Ru2HfAl (space group P4/mmm) by r2SCAN => g(EF) 0.50 per eV per atom
YCu9In2 (space group R-3m) by r2SCAN => g(EF) 0.40 per eV per atom
La3Ga3Al8 (space group Immm) by r2SCAN => g(EF) 0.29 per eV per atom
LaPt4Zn (space group Cmmm) by r2SCAN => g(EF) 0.42 per eV per atom
Pd2TaGa (space group P4/mmm) by r2SCAN => g(EF) 0.56 per eV per atom
LaIr2B2 (space group Fddd) by r2SCAN => g(EF) 0.41 per eV per atom
Ba3Sr6Pt (space group R-3m) by r2SCAN => g(EF) 0.71 per eV per atom
NiTh6Cl15 (space group Im-3m) by r2SCAN+rVV10 => g(EF) 0.20 per eV per atom
ordered NiGa0.5Al0.5 (space group P4/mmm) by r2SCAN => g(EF) 0.40 per eV per atom
LaAgAuIn (space group F-43m) by r2SCAN => g(EF) 0.37 per eV per atom
BaLa14Y (space group Amm2) by r2SCAN => g(EF) 1.01 per eV per atom
LaMg4Ru (space group Pmma) by r2SCAN => g(EF) 0.60 per eV per atom
Sc11Ir4Ga9 (space group Cmmm) by r2SCAN => g(EF) 0.45 per eV per atom
Hf2Ta2AlC3 (space group P6_3/mmc) by r2SCAN => g(EF) 0.30 per eV per atom
BaLaCu2As2 (space group P-3m1) by r2SCAN => g(EF) 0.55 per eV per atom
Ti3NbSn2N2 (space group P3m1) by r2SCAN => g(EF) 0.58 per eV per atom
Zr4IrCu (space group P4/mmm) by r2SCAN => g(EF) 0.62 per eV per atom
Pd2Cu2AgAu2 (space group C2/m) by r2SCAN => g(EF) 0.28 per eV per atom
Sc5Ga3Al (space group P6_3/mcm) by r2SCAN => g(EF) 0.59 per eV per atom
LaRuAl4Si2 (space group P4/mmm) by r2SCAN => g(EF) 0.35 per eV per atom
ordered MgGa0.5Al0.5 (space group P4/mmm) by r2SCAN => g(EF) 0.35 per eV per atom
TiNi2Cu (space group Pmmn) by r2SCAN => g(EF) 0.51 per eV per atom
Ca4Pd2Ag5 (space group P2/m) by r2SCAN => g(EF) 0.33 per eV per atom
MgSc2Nb3N6 (space group C2/m) by r2SCAN => g(EF) 0.26 per eV per atom